With HSE06, we obtain for SiGe (P3m1) a crystallographic density Dx of 3.913 g/cm^3, a ⟨dNN⟩ of 2.401 angstrom, a lattice parameter a of 3.919 angstrom, a cell parameter along the c axis of 16.07 angstrom and a ⟨dNN⟩ (Ge site, 4-fold coordination) of 2.403 angstrom.
With HSE06, we obtain for Sn2Be2P3As (C2) a formation energy from the elements of -0.28 eV atom⁻¹.
Calculations on LaRb3Sb2Te6 (C2/m) with r2SCAN+rVV10 yield a theoretical direct band gap with SOC of 1.75 eV.
With r²SCAN, we obtain for Ni4MnY (F-43m) an avg. Bader vol. (Y) of 13.4 Å³, an avg. Bader vol. (Mn) of 13.5 Å³ and an avg. Bader vol. (Ni) of 13.7 Å³.
With r2SCAN+rVV10 with HSE06 band edges, we obtain for an Y3Al5O12(110)/LaLuO3(001) stack a valence band offset of Y3Al5O12 with respect to LaLuO3 of -0.82 eV and a conduction band offset of Y3Al5O12 with respect to LaLuO3 of -1.13 eV.
Calculations on GeH/MoS2 bilayer with HSE06 with r2SCAN's spin-orbit shift yield a theoretical energy gap of MoS2 of 2.07 eV and a theoretical energy gap of GeH of 1.95 eV.
With HISS, we obtain for La2SrTe2F4 (I4/mmm) a theoretical lowest direct bandgap of 1.636 eV, a hole effective mass (harmonic mean over directions) of 0.401 m_0, a Hill-averaged shear modulus GH of 40.60 GPa, a polycrystalline Young's modulus (Hill) of 102.7 GPa, a single-crystal elastic constant C11 of 127.8 GPa and a single-crystal elastic constant C12 of 51.98 GPa.
Calculations on Li3Y3TiTe8 (R-3m) with r2SCAN+rVV10 yield a volume of 29.1 Å^3/atom.
With r2SCAN+U, we obtain for MgNiO2 (R-3m) (temperature: 300) (remark: without scattering by spins) a lattice thermal conductivity along the most conductive direction at room temperature (BTE, r2SCAN+U) of 27.37 W/m·K, an orientation-averaged κph at room temperature with all elements monoisotopic (Boltzmann transport, r2SCAN with a Hubbard U correction) of 27.38 W/m·K, an a-axis lattice thermal conductivity κ_lat at room temperature (r2SCAN+U, phonon BTE) of 27.37 W/m·K, a κ_lat,b (300 K, BTE, r²SCAN+U) of 27.37 W/m·K and a lattice thermal conductivity along the c axis at room temperature (BTE, r2SCAN+U) of 22.68 W/m·K.
Calculations on TbRhO3 (Pnma) (at 600 K) with r²SCAN yield a single-grain lattice thermal conductivity κl (a axis, 100 nm grain) of 2.6 W/m·K, a κL along b in a single 100 nm grain of 2.4 W/m·K and a lattice thermal conductivity along the c axis within a single 100 nm grain of 2.1 W/m·K.
Calculations on Ga3Y3Si (Imm2) with r²SCAN yield a theoretical VBM–CBM gap of 0.00 eV.
Calculations on stannite ZnCu2SiTe4 (I-42m) with r2SCAN + SOC (remark: The undoped crystal's own electrons and holes change the coefficient by 10 μV/K or more up to 10¹⁹ per cm³ at 600 K and up to 10¹⁹ at 900 K, and the second set's often at heavier doping and lower temperature too. Those values, of which some even have their sign reversed, hang on the gap, and on giving electrons and holes the same relaxation time. r2SCAN usually makes a gap too narrow. HSE06 gives these bands a gap of 0.84 eV) yield a σ/τ at zero doping and T = 300 K of 0.0014 ×10¹⁸ per Ω m s, a σ/τ at zero doping and T = 600 K of 0.13 ×10¹⁸ per Ω m s and a σ/τ at zero doping and T = 900 K of 0.77 ×10¹⁸ per Ω m s.